crystal & symmetry & method & density of states within about 0.4 eV of the Fermi energy [states/eV per atom] \\
\hline
Au2SbTe & Cm & DFT (PBEsol) & 0.438 \\